Calculated properties

Compound	Space group	System	Functional	Remark	Surface electron affinity [eV]
tetragonal CuGaGeTe$_{4}$(1 0 1)	I$\bar{4}$, tetragonal	Te-terminated, with Ge beneath, from the bulk band edges	r²SCAN+rVV10	-	5.05
monoclinic ordered Hg$_{0.5}$Zn$_{0.5}$Se(0 1 0)	Cm, monoclinic	t$_{film}$ = 4.1 Å	PBEsol	-	3.92
monoclinic AgGaS$_{3}$Zn(0 1 0)	Cm, monoclinic	t$_{film}$ = 7.6 Å	PBEsol	-	4.00
monoclinic O$_{4}$TaV(0 0 1)	C2/m, monoclinic	terminated by 2 O, with VO beneath, from the bulk band edges	HSE06	-	2.97
In6P2As3Sb	P2/m	(110) surface, 3.4 Å film	HSE06	doubtful: this k-mesh is coarse for a metal	4.44
Sr4Te3S	P2/c	(010) surface, ending in 2 Te over 2 Sr, from the bulk band edges	HSE06	-	2.63
rhombohedral BiKSSe(11$\bar{2}$0)	R3m, rhombohedral	t$_{film}$ = 10.4 Å	WC	-	3.14
tetragonal ordered In$_{0.8}$Ga$_{0.2}$As$_{0.8}$Sb$_{0.2}$(1 0 0)	I$\bar{4}$m2, tetragonal	t$_{film}$ = 6.5 Å	HSE06	-	4.38
CdFe$_{2}$O$_{4}$ spinel ferrite(3 1 1)	-	terminated by a half layer of Fe, with 2 O beneath, from the bulk band edges	r²SCAN+U	-	3.33
monoclinic AgO$_{6}$SiTe(0 1 0)	C2/c, monoclinic	Si-terminated, with 2 O and 2 O beneath, from the bulk band edges	r2SCAN	-	5.55
tetragonal Bi$_{2}$Cu$_{2}$O$_{2}$STe(1 0 1)	P4mm, tetragonal	Te-terminated, with O beneath, from the bulk band edges	HSE06	-	4.65
monoclinic InLiO$_{8}$W$_{2}$(0 1 0)	C2/c, monoclinic	terminated by 4 O, with In beneath, from the bulk band edges	r2SCAN	-	3.98
triclinic Hf$_{3}$O$_{12}$SnSr$_{4}$(0 0 1)	P$\bar{1}$, triclinic	Sr$_{2}$O$_{2}$-terminated, with 2 O and HfSn beneath, from the bulk band edges	HSE06	-	-0.77
sulvanite Cu$_{3}$NbS$_{4}$(1 1 0)	-	terminated by a half layer of Cu$_{2}$S$_{2}$, with CuNbS$_{2}$ beneath, from the bulk band edges	HSE06	-	2.93
tetragonal Br$_{2}$Cl$_{4}$Cs$_{2}$Te(1 0 0)	I4/mmm, tetragonal	t$_{film}$ = 11.3 Å	PBEsol	-	3.97
Ba(SCN)2	C2/c	(11-1) surface, ending in S over C, from the bulk band edges	r2SCAN	-	2.30